Calculated properties

We ran DFT-r2SCAN on Zn₂MgO₃ in Imm2 and found that its energy above the convex hull is 47 meV per atom, its cohesive energy (E_coh) is 4.23 eV atom⁻¹ and its mass density is 4.76 g/cm³.
We ran DFT-r2SCAN on CdNi₄P₃ in Imm2 and found that its average volume of nickel atoms by Bader partitioning is 10.6 Å^3, its average volume of cadmium atoms by Bader partitioning is 15.9 Å^3 and its average volume of phosphorus atoms by Bader partitioning is 15.0 Å^3.
When Ca₃Si₂P₄ in P2₁/c is calculated with r2SCAN+SOC (remark: The undoped crystal's own electrons and holes change the coefficient by 10 μV/K or more up to 10¹⁸ per cm³ at 900 K, and the second set's often at heavier doping and lower temperature too. Those values hang on the gap, and on giving electrons and holes the same relaxation time. r2SCAN usually makes a gap too narrow. HSE06 gives these bands a gap of 1.52 eV), the intrinsic Seebeck coefficient along the direction of highest electrical conductivity at 600 K is -472 μV K⁻¹, the intrinsic Seebeck coefficient along the direction of highest electrical conductivity at 900 K is -425 μV K⁻¹, the Seebeck coefficient α without doping (second most conductive axis, T = 600 K) is -362 μV K⁻¹ and the Seebeck coefficient α without doping (second most conductive axis, T = 900 K) is -238 μV K⁻¹.
When the (100) facet of TlGd in P4/mmm (outermost layer half a layer of Gd, subsurface Tl) is calculated with DFT-r2SCAN, the Gd surface-atom displacement along the outward normal, referenced to the slab center is -0.25 Å.